Q: What does DFT-r2SCAN give for hexagonal PbCdEu (112̄0) (space group P6₃mc, no. 186) (slab thickness = 5.0 Å)?
A: The surface ionization potential (IP) is 3.57 eV.

Task: estimate the DFT-r2SCAN result for tetragonal Bi₂Pd₄Zr₃Sb₂ (101) (space group I4̄2m, no. 121) (outermost layer Bi, subsurface Pd, from the bulk band edges).
Answer: surface ionization potential (IP) 4.52 eV

Task: estimate the DFT-r2SCAN result for the (11-20) surface of K6MgO4 (space group P63mc) (ending in K over KO, from the bulk band edges) (remark: The ionisation energy lies outside the usual range, so it may be wrong).
Answer: surface ionization potential (IP) 1.69 eV

Q: What does DFT-r2SCAN give for monoclinic Cd₂Na₃SbO₆ (131) (space group C2/m, no. 12)?
A: The surface ionization potential (IP) is 5.00 eV.

Q: What does DFT-r2SCAN give for orthorhombic InAsO₃ (001) (space group Pnma, no. 62)?
A: The surface ionization potential (IP) is 6.31 eV.

Task: estimate the DFT-HSE06 result for the (102) surface of ZnBeSi2N4 (space group I-4) (ending in ZnBeSi2N3 over N, from the bulk band edges).
Answer: surface ionization potential (IP) 7.19 eV

Q: What does DFT-r2SCAN give for orthorhombic VAl₂O₅ (011) (space group Cmcm, no. 63)?
A: The surface ionization potential (IP) is 4.79 eV.

Task: estimate the DFT-r2SCAN result for tetragonal indium tantalate (100) (space group I4₁md, no. 109).
Answer: surface ionization potential (IP) 7.90 eV

Task: estimate the DFT-r2SCAN result for monoclinic strontium peroxide (111) (space group C2/c, no. 15) (outermost layer O, subsurface Sr, O and O, from the bulk band edges).
Answer: surface ionization potential (IP) 4.00 eV

Task: estimate the r2SCAN+rVV10 result for monoclinic CdTl₃Br₂Cl₃ (100) (space group C2/m, no. 12).
Answer: surface ionization potential (IP) 5.71 eV

Q: What does DFT-r2SCAN give for trigonal UCdPbO₆ (112̄2) (space group P312, no. 149)?
A: The surface ionization potential (IP) is 7.31 eV.

Task: estimate the SCAN+rVV10 result for a nanosheet of triclinic ScSe₂ (space group P1̄, no. 2) (layer count 2).
Answer: surface ionization potential (IP) 6.37 eV

Q: What does DFT-r2SCAN give for the (101) surface of CuMgZnF6 (space group P42nm) (ending in F over Cu, F and F, from the bulk band edges)?
A: The surface ionization potential (IP) is 6.57 eV.

Task: estimate the r2SCAN+rVV10 result for orthorhombic HgCs₃Cl₅ (011) (space group Pnma, no. 62) (outermost layer Cl, subsurface Cl and Hg, from the bulk band edges).
Answer: surface ionization potential (IP) 7.09 eV

Task: estimate the DFT-r2SCAN result for triclinic Tl₃B₃S₁₀ (112) (space group P1̄, no. 2) (outermost layer 2 S, subsurface 2 S and S, from the bulk band edges).
Answer: surface ionization potential (IP) 5.63 eV

Q: What does DFT-r2SCAN give for monoclinic Ta₂N₃F (101̄) (space group P2₁, no. 4)?
A: The surface ionization potential (IP) is 6.45 eV.